Simulation summary

With r2SCAN meta-GGA, we obtain for CaMg4SnBi2 (Amm2) a r2SCAN-BTE phonon thermal conductivity at 300 K, maximised over all directions of 2.37 W/m·K.
Calculations on tetragonal Zn$_{3}$CoS$_{4}$ (No. 121) (temperature: 300) with r2SCAN meta-GGA (remark: without scattering by spins) yield a r2SCAN-BTE phonon thermal conductivity at 300 K, maximised over all directions of 36.25 W/m·K, an isotropic average of the lattice thermal conductivity tensor at 300 K without isotopic disorder (phonon Boltzmann equation, r2SCAN meta-GGA) of 39.14 W/m·K, a lattice thermal conductivity κ$_{a}$ at 300 K from r2SCAN BTE calculations of 36.25 W/m·K, a κ$_{L}$ along b at 300 K (r2SCAN, phonon BTE) of 36.25 W/m·K and a lattice contribution to the c-axis thermal conductivity at 300 K from Boltzmann transport theory at the r2SCAN level of 34.95 W/m·K.
Calculations on CaV2O6 (C2/m) with r2SCAN meta-GGA yield a r2SCAN-BTE phonon thermal conductivity at 300 K, maximised over all directions of 6.77 W/m·K.